Al4P2BiAs (space group #82) by B3PW91 => unit-cell volume (Z = 2) 377.2 Å³
CdSnO3 (space group #161) by MACE-MPA-0 (machine-learned potential) => unit-cell volume (hexagonal axes, 30 atoms) 385.3 Å³, volume per atom 12.84 Å³
Ca2Na2SeTeF2 (space group #99) by vdW-DF => unit-cell volume (Z = 1) 180.0 Å³, volume per atom 22.50 Å³
ZrNb2C3 (space group #194) by DFT (r2SCAN) => unit-cell volume 144.1 Å³, number of formula units Z 2
NaTlTe2 (space group #140) by r²SCAN+rVV10 => unit-cell volume (Z = 4) 498.4 Å³
RuNi2Sn (space group #225) by DFT (PBE) => unit-cell volume 221.5 Å³, number of atoms in the cell 16
Ag2ZrF6 (space group #136) by DFT (r2SCAN) => unit-cell volume 301.5 Å³, number of formula units Z 2
CdZnSe2 (space group #31) by Stillinger-Weber (force field) => unit-cell volume 200.8 Å³, number of formula units Z 2
MnRh3IrGa3 (space group #227) by DFT (r2SCAN) => unit-cell volume 1750 Å³, number of formula units Z 16
ordered Zr0.5Ti0.5Se2 (space group #119) by PET-OMAD-S (machine-learned potential) => unit-cell volume 279.1 Å³, number of atoms in the cell 12
Y2Mn2Te5 (space group #8) by r²SCAN+rVV10 => unit-cell volume (Z = 12) 3561 Å³
Pd4Pt3Cu4 (space group #71) by DFT (r2SCAN) => unit-cell volume (Z = 2) 306.2 Å³
SrAl2TeO6 (space group #15) by DFT (r2SCAN) => unit-cell volume (Z = 4) 557.6 Å³
BaZrH2Cl8 (space group #2) by r²SCAN+rVV10 => unit-cell volume 313.4 Å³, number of formula units Z 1
CuCd2InSe4 (space group #82) by r²SCAN+rVV10 => unit-cell volume 419.5 Å³, number of atoms in the cell 16, volume per atom 26.22 Å³
Hg7S2Se2Te3 (space group R3m) by DFT (r2SCAN) => unit-cell volume (hexagonal axes, Z = 3) 1302 Å³, volume per atom 31.00 Å³
InAlAsBi (space group #160) by DFT (LDA) => unit-cell volume (hexagonal axes) 349.0 Å³, number of formula units Z 3, volume per atom 29.08 Å³
MoSTe (space group #164) by PET-MAD-S 1.6+D3(BJ) (machine-learned potential) => unit-cell volume 129.4 Å³, number of atoms in the cell 6, volume per atom 21.57 Å³
SnSbSe2 (space group #11) by SevenNet-l3i5 (machine-learned potential) => unit-cell volume 231.3 Å³, number of atoms in the cell 8
ZnY3N (space group #47) by PET-OMat-S (machine-learned potential) => unit-cell volume (Z = 1) 109.1 Å³, volume per atom 21.82 Å³
ZrCu4Al (space group F-43m) by DFT (LDA) => unit-cell volume (24 atoms) 317.2 Å³, volume per atom 13.22 Å³
NiAs-type PtSn by OFR2 => unit-cell volume (4 atoms) 80.22 Å³
ilmenite-type LiAsO3 (space group #148) by r²SCAN+rVV10 => unit-cell volume (hexagonal axes) 280.5 Å³, number of formula units Z 6
NaHTe (space group P21/m) by DFT (r2SCAN) => unit-cell volume 144.7 Å³, number of formula units Z 2
YbMnGe (space group #62) by DFT (r2SCAN) => unit-cell volume (Z = 4) 240.4 Å³, volume per atom 20.03 Å³
Sc3BiN (space group R-3m) by DFT (r2SCAN) => unit-cell volume (hexagonal axes, Z = 3) 271.2 Å³
beta1-NiZn by DFT (PBE) => unit-cell volume 24.20 Å³, number of formula units Z 1
HgCd3Se4 (space group P-4m2) by DFT (PBEsol) => unit-cell volume 226.4 Å³, number of formula units Z 1, volume per atom 28.30 Å³
LaAuSn (space group #194) by DFT (r2SCAN) => unit-cell volume (6 atoms) 161.5 Å³
Y2FeCoAl4 (space group #38) by DFT (r2SCAN) => unit-cell volume 289.0 Å³, number of formula units Z 2
TbAu2In (space group Fm-3m) by DFT (r2SCAN) => unit-cell volume 336.0 Å³, number of atoms in the cell 16, volume per atom 21.00 Å³
SnSiF (space group #13) by r²SCAN+rVV10 => unit-cell volume (Z = 24) 1481 Å³